When AlN (space group F-43m, no. 216) is calculated with optB88-vdW, the volume of the conventional unit cell (Z = 4) is 86.14 Å³.
We ran DFT-r2SCAN on La3NiCu3 (space group C2/m) and found that its volume of the conventional unit cell (28 atoms) is 636.9 Å³ and its volume per atom is 22.75 Å³.